crystal; symmetry; functional; result
orthorhombic Sc6Ni5Ge; #65; r2SCAN; "mean Bader basin volume (Sc) 10.9 Å³; mean Bader basin volume (Ni) 20.6 Å³; mean Bader basin volume (Ge) 24.6 Å³"
YMnCoC2; I-4m2; r2SCAN; "mean Bader basin volume (Y) 14.4 Å³; mean Bader basin volume (Mn) 9.1 Å³; mean Bader basin volume (Co) 9.8 Å³; mean Bader basin volume (C) 12.0 Å³"
colusite Cu13Ge3MoS16; -; r2SCAN; "mean Bader basin volume (Cu) 13.3 Å³; mean Bader basin volume (Ge) 13.2 Å³; mean Bader basin volume (Mo) 13.4 Å³; mean Bader basin volume (S) 22.6 Å³"
trigonal TlPbPuBr6; #163; r²SCAN+U; "mean Bader basin volume (Tl) 34.9 Å³; mean Bader basin volume (Pb) 25.7 Å³; mean Bader basin volume (Pu) 21.7 Å³; mean Bader basin volume (Br) 43.3 Å³"
monoclinic C14H16O4Se; #15; r²SCAN+rVV10; "mean Bader basin volume (C) 8.4 Å³; mean Bader basin volume (H) 6.3 Å³; mean Bader basin volume (O) 15.9 Å³; mean Bader basin volume (Se) 16.8 Å³"
monoclinic Mn17Si2C4; #11; r2SCAN; "mean Bader basin volume (Mn) 11.1 Å³; mean Bader basin volume (Si) 15.4 Å³; mean Bader basin volume (C) 9.7 Å³"
tetragonal MgTaPt6; #123; r2SCAN; "mean Bader basin volume (Mg) 5.1 Å³; mean Bader basin volume (Ta) 11.4 Å³; mean Bader basin volume (Pt) 17.8 Å³"
NpIr2P2; P4/nmm; r2SCAN; "mean Bader basin volume (Np) 18.8 Å³; mean Bader basin volume (Ir) 17.8 Å³; mean Bader basin volume (P) 13.6 Å³"
orthorhombic Ag2SbAsSe4; #74; r2SCAN; "mean Bader basin volume (Ag) 19.4 Å³; mean Bader basin volume (Sb) 21.6 Å³; mean Bader basin volume (As) 18.6 Å³; mean Bader basin volume (Se) 25.5 Å³"
tetragonal LaYAu2Bi4; #99; r²SCAN+rVV10; "mean Bader basin volume (La) 22.9 Å³; mean Bader basin volume (Y) 16.8 Å³; mean Bader basin volume (Au) 23.9 Å³; mean Bader basin volume (Bi) 31.4 Å³"
orthorhombic SrCa3Sn2; #26; r2SCAN; "mean Bader basin volume (Sr) 23.3 Å³; mean Bader basin volume (Ca) 17.3 Å³; mean Bader basin volume (Sn) 63.0 Å³"
tetragonal Ca5RhAg4; #123; r2SCAN; "mean Bader basin volume (Ca) 14.6 Å³; mean Bader basin volume (Rh) 31.1 Å³; mean Bader basin volume (Ag) 33.5 Å³"
LaPTe; P21/m; r²SCAN+rVV10; "mean Bader basin volume (La) 21.7 Å³; mean Bader basin volume (P) 24.5 Å³; mean Bader basin volume (Te) 36.0 Å³"
tetragonal Y2Rh3PtGe4; #115; r2SCAN; "mean Bader basin volume (Y) 15.4 Å³; mean Bader basin volume (Rh) 20.1 Å³; mean Bader basin volume (Pt) 22.0 Å³; mean Bader basin volume (Ge) 15.9 Å³"
NiCuZn2; Cmmm; r2SCAN; "mean Bader basin volume (Ni) 12.5 Å³; mean Bader basin volume (Cu) 12.1 Å³; mean Bader basin volume (Zn) 11.7 Å³"
hexagonal Y3GeN2; #194; r2SCAN; "mean Bader basin volume (Y) 14.3 Å³; mean Bader basin volume (Ge) 30.0 Å³; mean Bader basin volume (N) 16.4 Å³"